Computed values

Sc2TiO5 (#36) / Boltzmann equation in the hybrid HSE06 / off-diagonal fraction κ_OD/κ_L at 300 K from phonon Boltzmann transport at the HSE06 level: 6.97 % / κ_L,max/κ_L,min at 300 K (HSE06, BTE): 1.24 / smallest principal value of the HSE06 BTE lattice thermal conductivity tensor at 300 K: 7.99 W/mK / HSE06-BTE average phonon linewidth normalized by frequency at 300 K: 2.25 % / orientation-averaged phonon thermal conductivity at 300 K calculated with the HSE06 hybrid functional: 9.17 W/mK
Cu2MgIn2Se5 (Cm) / r²SCAN / formation energy per atom: -0.7 eV/atom
BeCuAgGeSe4 (I-4) / HISS (remark: doubtful) / conduction-band effective mass: 0.18 m_e
SrCuSbOSe2 (P21/m), Te on Sb's site, in the growth that favours it most / r2SCAN with HSE06 band edges / formation energy at the VBM for charge state +1: 0.27 eV / formation energy at the VBM for charge state -1: 2.45 eV / formation energy at the VBM for charge state -2: 4.04 eV / formation energy at the VBM for charge state -3: 5.55 eV
Lu0.1Bi0.9VO4 (#88), random alloy / r²SCAN / mixing energy per atom (ΔE_mix): 2.0 meV atom⁻¹ / alloy interaction parameter: 0.135 eV per shared site / D_calc: 7.06 g cm⁻³ / excess volume relative to Vegard's law: 0.0 %
hexagonal close-packed aluminium / r²SCAN / electrical resistivity at 300 K: 2 μΩ-cm [observed: Al (phase not stated): resistivity = 2.65 μΩ cm (99.99 percent purity)]
Th4SiS3 (#139) / r2SCAN+rVV10 / magnetic moment per atom: 0.0 Bohr magnetons per atom
ordered TiSe0.5S0.5 (#187), (4,4) superlattice / GFN1-xTB (tight binding) / atomic volume: 17 Å³ per atom
ordered AlAs0.5P0.5 (#115) / r²SCAN / conduction-band effective mass: 0.32 m_e
ScInS3 (P21/m), +1.5% uniaxial strain along [010], other dimensions held / r2SCAN+D3(BJ) / lowest Γ-point phonon frequency excluding acoustic modes (imaginary reported as negative): 28.15 cm⁻¹
titanite-type CaAlTaO5 / r²SCAN / relative change in cell parameter a (%) for a relative volume change of 1%: 0.63 / per cent change in b-axis length for a unit-cell volume change of 1 per cent: 0.15 / % change in c per 1% change in cell volume: 0.39
Ag3PO4 (R3c) / r²SCAN / static k value: 16
cubic strontium nickel tungstate (#225) / r2SCAN+U / bandgap pressure coefficient α_P: -11.7 meV/GPa / calculated slope of E_g versus the natural logarithm of volume: 1.83 eV / slope of ln(magnetic moment) vs. ln(volume): -0.02 / modulus of hydrostatic compression: 156 GPa
Sr2CuPtO6 (#148) / r²SCAN / nearest-neighbour Pt–O distance: 1.98 Å / nearest-neighbour Cu–O distance: 2.01 Å / nearest-neighbour Sr–O distance: 2.48 Å
LaIrPdGe2 (P4/nmm) / r²SCAN / R at λ = 450 nm: 39 % / R at λ = 550 nm: 43 % / R at λ = 633 nm: 54 % / R at λ = 650 nm: 57 %
Ca2ZnFeSi4O12 (C2) / r2SCAN+U / magnetic moment per atom: 0.0 Bohr magnetons per atom